{"compound": "triclinic MgCu2Ba3Li2Ge2SiS12", "space_group": "P1", "method": "DFT (r2SCAN)", "unit cell volume (Z = 1) [Å³]": 538.4}
{"compound": "orthorhombic VAl3O4Cl4", "space_group": "Fmm2", "method": "BEEF-vdW", "unit cell volume [Å³]": 780.4, "number of atoms in the cell": 48}